{"compound": "GaPTeSe3", "space_group": "P1", "method": "r2SCAN+rVV10 shifted to the HSE06 gap", "refractive index at long wavelengths": 2.77, "electronic permittivity": 7.65, "refractive index at 589 nm": 3.12, "birefringence at long wavelengths": 0.132, "birefringence at 589 nm": 0.188, "onset of direct absorption at 1 per μm [eV]": 2.36}
{"compound": "CaPaUS6", "space_group": "P-31c", "method": "r2SCAN+rVV10 shifted to the HSE06 gap", "refractive index at long wavelengths": 2.44, "electronic permittivity": 5.94, "refractive index at 589 nm": 2.62, "birefringence at long wavelengths": 0.220, "birefringence at 589 nm": 0.289, "onset of direct absorption at 1 per μm [eV]": 2.78}
{"compound": "SrPb2NpO6", "space_group": "R3", "method": "r2SCAN shifted to the HSE06 gap", "refractive index at long wavelengths": 2.21, "electronic permittivity": 4.90, "refractive index at 589 nm": 2.29, "birefringence at long wavelengths": 0.049, "birefringence at 589 nm": 0.057, "Abbe number": 20}
{"compound": "manganese bismuth telluride", "space_group": "R-3m", "method": "r2SCAN+rVV10 shifted to the HSE06 gap", "refractive index at long wavelengths": 4.41, "electronic permittivity": 19.4, "refractive index at 589 nm": 6.34, "birefringence at long wavelengths": 0.050, "birefringence at 589 nm": 0.702, "onset of direct absorption at 1 per μm [eV]": 1.36}
{"compound": "RbMnBr2Cl", "space_group": "R-3m", "method": "r2SCAN+U+rVV10 shifted to the HSE06 gap", "refractive index at long wavelengths": 1.81, "electronic permittivity": 3.27, "refractive index at 589 nm": 1.85, "birefringence at long wavelengths": 0.009, "birefringence at 589 nm": 0.009, "Abbe number": 32}
{"compound": "LiBa4Bi3O12", "space_group": "Im-3m", "method": "r2SCAN shifted to the HSE06 gap", "refractive index at long wavelengths": 2.14, "electronic permittivity": 4.59, "refractive index at 589 nm": 2.31, "onset of direct absorption at 1 per μm [eV]": 2.33, "theoretical onset above band gap [eV]": 0.40, "onset of direct absorption at 10 per μm [eV]": 3.24}
{"compound": "Rb2GdDyO4", "space_group": "P-3m1", "method": "r2SCAN shifted to the HSE06 gap", "refractive index at long wavelengths": 1.85, "electronic permittivity": 3.41, "refractive index at 589 nm": 1.88, "birefringence at long wavelengths": 0.065, "birefringence at 589 nm": 0.069, "Abbe number": 41}
{"compound": "KCuCl2", "space_group": "R-3m", "method": "r2SCAN+rVV10 shifted to the HSE06 gap", "refractive index at long wavelengths": 1.53, "electronic permittivity": 2.35, "refractive index at 589 nm": 1.55, "birefringence at long wavelengths": 0.088, "birefringence at 589 nm": 0.090, "Abbe number": 38}
{"compound": "Mg2AsI", "space_group": "R-3m", "method": "r2SCAN+rVV10 shifted to the HSE06 gap", "refractive index at long wavelengths": 2.64, "electronic permittivity": 6.96, "refractive index at 589 nm": 2.93, "birefringence at long wavelengths": 0.011, "birefringence at 589 nm": 0.020, "onset of direct absorption at 1 per μm [eV]": 2.07}
{"compound": "Pb(PF6)2", "space_group": "P-4m2", "method": "r2SCAN+rVV10 shifted to the HSE06 gap", "refractive index at long wavelengths": 1.45, "electronic permittivity": 2.10, "refractive index at 589 nm": 1.46, "birefringence at long wavelengths": 0.001, "birefringence at 589 nm": 0.001, "Abbe number": 74}
{"compound": "TlSmGeS4", "space_group": "P21/m", "method": "r2SCAN+rVV10 shifted to the HSE06 gap", "refractive index at long wavelengths": 2.46, "electronic permittivity": 6.07, "refractive index at 589 nm": 2.60, "birefringence at long wavelengths": 0.095, "birefringence at 589 nm": 0.103, "Abbe number": 14}
{"compound": "Mn3SiS2F6", "space_group": "C2", "method": "r2SCAN+U shifted to the HSE06 gap", "refractive index at long wavelengths": 1.84, "electronic permittivity": 3.40, "refractive index at 589 nm": 1.89, "birefringence at long wavelengths": 0.090, "birefringence at 589 nm": 0.107, "Abbe number": 25}